DFT results

With r2SCAN+rVV10, we obtain for hexagonal Y6AuTe2 [No. 189] a formation energy of -0.92 eV per atom.
With r2SCAN meta-GGA, we obtain for a (100) slab of CaCrOTe$_{2}$ [C2/m] (Ca-terminated, with OTe beneath) a tensile surface stress averaged over directions of 0.6 N/m.
Calculations on Li$_{4}$CuAt$_{5}$ [R3m] with r2SCAN+rVV10 yield a mean Bader charge (Li) of 0.88 e, a mean Bader charge (Cu) of 0.29 e and a mean Bader charge (At) of -0.77 e.
With r2SCAN meta-GGA, we obtain for La2Pd2AsP [P-6m2] a states at the Fermi level of 0.14 per eV per atom.
With r2SCAN meta-GGA, we obtain for CaMgGe [Pnma] a field gradient Vzz (Ca) of 1.17 ×10²¹ V/m², a field gradient's asymmetry (Ca) of 0.25, a quadrupole coupling size (Ca) of 1.15 MHz, a highest NQR line (Ca) of 0.245 MHz, a field gradient Vzz (Mg) of 0.50 ×10²¹ V/m² and a field gradient's asymmetry (Mg) of 0.31.
Calculations on Ta$_{3}$Nb/hafnium oxide with r2SCAN meta-GGA (remark: a learned potential made the glass) yield a work function of the parted electrode of 3.85 eV and a unrelaxed work of separation of 3.42 J/m².
With r2SCAN meta-GGA, we obtain for MgHgS$_{2}$ [Cm] a rms displacement at 298 K (S, a) of 0.135 Å, a rms displacement at 298 K (S, b) of 0.124 Å and a rms displacement at 298 K (S, c) of 0.139 Å.
Calculations on Zr$_{2}$BS [R$\bar{3}$m] with r2SCAN meta-GGA yield a bulk modulus of 144 GPa.